{"formula": "Sc4GeSe2", "sg": "No. 63", "xc": "r2SCAN", "remark": "the magnetic order is undecided", "total spin moment [μB per formula unit]": 0.6}
{"formula": "LuBC2", "sg": "No. 55", "xc": "r2SCAN", "net magnetic moment [μB/formula unit]": 0.00}
{"formula": "BaCaSi", "sg": "No. 62", "xc": "r2SCAN+rVV10", "net moment m per formula unit [μ_B]": 0.00}
{"formula": "Bi6TeO12", "sg": "No. 148", "xc": "r2SCAN+rVV10", "magnetic moment [μB/formula unit]": 0.00}
{"formula": "Pd2SnGe", "sg": "No. 11", "xc": "r2SCAN", "magnetic moment [μB/formula unit]": 0.00}
{"formula": "BaSrLaI7", "sg": "No. 12", "xc": "r2SCAN+rVV10", "total spin moment per formula unit [μB]": 0.00}
{"formula": "Li3NpS4", "sg": "Pmmm", "xc": "HSE06", "remark": "another spin order may be lower", "total spin moment per formula unit [μB]": 2.0}
{"formula": "BaCoOS", "sg": "Cmcm", "xc": "r2SCAN", "total magnetic moment [μB per formula unit]": 0.00}
{"formula": "Nb2O5", "sg": "No. 20", "xc": "r2SCAN+rVV10", "magnetic moment [μB/formula unit]": 0.00}
{"formula": "PbFeO(BO3)", "sg": "No. 62", "xc": "rVV10", "remark": "in its own antiferromagnetic order", "total spin moment [μB/formula unit]": 0.00}
{"formula": "Pd6Ge2Bi", "sg": "P-62c", "xc": "r2SCAN+rVV10", "net moment per formula unit [μB]": 0.00}
{"formula": "U2Cu4As5", "sg": "No. 139", "xc": "r2SCAN", "total magnetic moment per formula unit [μB]": 0.00}
{"formula": "RbNpSn2Br8", "sg": "No. 10", "xc": "r2SCAN+U", "net magnetic moment [μB per formula unit]": 4.00}
{"formula": "LaCuOI2", "sg": "No. 11", "xc": "r2SCAN", "net moment m per formula unit [μ_B]": 0.00}
{"formula": "KCu2TcBr8", "sg": "No. 2", "xc": "r2SCAN+rVV10", "total magnetic moment per formula unit [μB]": 0.00}
{"formula": "hexagonal Sb2Te", "xc": "r2SCAN+rVV10", "total magnetic moment [μB/formula unit]": 0.00}
{"formula": "ScAu2In", "sg": "Fm-3m", "xc": "r2SCAN", "magnetic moment per formula unit [μB]": 0.00}
{"formula": "MoBeB", "sg": "No. 194", "xc": "r2SCAN", "total magnetic moment per formula unit [μB]": 0.00}
{"formula": "BaAlGe", "sg": "No. 194", "xc": "r2SCAN+rVV10", "magnetic moment [μB per formula unit]": 0.00}
{"formula": "SrZn2Ga2", "sg": "I4/mmm", "xc": "r2SCAN", "net moment m per formula unit [μ_B]": 0.00}
{"formula": "ErNi2Si2", "sg": "I4/mmm", "xc": "r2SCAN", "remark": "4f moments left out", "net moment m per formula unit [μ_B]": 0.00}
{"formula": "Li4Nb3TeO12", "sg": "No. 1", "xc": "r2SCAN", "total spin moment [μB/formula unit]": 0.00}
{"formula": "ErZrCo2", "sg": "No. 123", "xc": "HSE06", "remark": "another spin order may be lower", "total magnetic moment [μB per formula unit]": 4.42}
{"formula": "ilmenite-type MnGeO3", "sg": "No. 148", "xc": "HSE03", "magnetic moment [μB/formula unit]": 0.00}
{"formula": "La2NiTiO6", "sg": "No. 148", "xc": "r2SCAN", "remark": "not the ground state", "net moment per formula unit [μB]": 2.0}
{"formula": "LiAl3Si2N6", "sg": "No. 26", "xc": "HSE06", "total spin moment per formula unit [μB]": 0.00}
{"formula": "U2Co3Si", "sg": "P63/mmc", "xc": "PBEsol+SOC", "total spin moment per formula unit [μB]": 0.29}
{"formula": "K2NaNpBr6", "sg": "No. 14", "xc": "r2SCAN+U", "total magnetic moment [μB/formula unit]": 4.0}
{"formula": "FeCoNi6B4", "sg": "No. 38", "xc": "r2SCAN", "remark": "another spin order may be lower", "net moment [μB/formula unit]": 4.00}
{"formula": "CsNa2Bi", "sg": "No. 225", "xc": "r2SCAN+rVV10", "total magnetic moment [μB/formula unit]": 0.00}
{"formula": "SrMgAsH", "sg": "No. 156", "xc": "r2SCAN", "total magnetic moment [μB/formula unit]": 0.00}
{"formula": "CrPtTe4", "sg": "P2/m", "xc": "r2SCAN", "remark": "other calculations of this phase find no net moment", "total spin moment [μB/formula unit]": 2.77}